Crystal, Symmetry, Functional, Remark, Second-harmonic generation coefficient d14 [pm/V]
AgZn2AlSe4, I-42m, r2SCAN meta-GGA, signs depend on the cell's orientation, -18.9